DFT results

formula & functional & calculated lower sheet's gap [eV] & calculated upper sheet's gap [eV] \\
\hline
BiOCl/Sb$_{2}$Te$_{3}$ vdW heterojunction & HSE06 with r2SCAN's spin-orbit shift & 0.718 & 3.51 \\